Computed values

Compound, Symmetry, Method, Inverse screening length [Å⁻¹]
triclinic Pb2GaBr6Cl, P1, a fit to the RPA's screening (on r²SCAN's bands), 1.18